Computed values

HSE06 hybrid DFT gives LiHgAl3Si3O12 (P-1) a calculated energy gap of 4.30 eV.

HSE06 hybrid DFT gives Sn₂VF₆ (#12) a calculated minimum direct band gap of 2.36 eV and a calculated band gap including spin-orbit coupling of 2.25 eV.

r2SCAN meta-GGA gives PaRuAsH (#129) an abs. cross section per particle volume (small sphere in water, 400–700 nm) of 10 μm²/μm³ and an abs. cross section per particle volume (small sphere in water, 700–1350 nm) of 4.7 μm²/μm³.

r2SCAN meta-GGA gives FeRh₃Ga₄ (#123) (remark: metallic, and in good metals electrons carry most of the heat) a Pugh's ratio B/G of 2.33, a longitudinal speed of sound of 5.28 km s⁻¹, a shear-wave speed c_s of 2.76 km s⁻¹, an average sound velocity of 3.09 km s⁻¹, a θ_Debye of 387 K and a theoretical minimum κ_L of 1.1 W/(m·K).

r2SCAN+rVV10 gives K₂CdTe₂ (#72) an E_form of -1.02 eV per atom.

HSE06 hybrid DFT gives a Cd-on-S antisite in CdBeS₂ (#33) (Wyckoff position 4a (0.05, 0.6, 0.66)) (remark: further charges may be stable) an ε(+1/+2) − E_v of 2.21 eV, an E_c − ε(+1/+2) of 1.38 eV, an ε(0/+1) − E_v of 2.55 eV, a donor ionization energy (0/+1) of 1.04 eV, an acceptor ionization energy (-1/0) of 3.24 eV and an E_c − ε(-1/0) of 0.36 eV.

r2SCAN meta-GGA predicts that KLi₂Cu₃As₂ (#166) has an E_form of -0.42 eV per atom.

MS2 gives cubic silicon diphosphide an E_form of -0.16 eV per atom.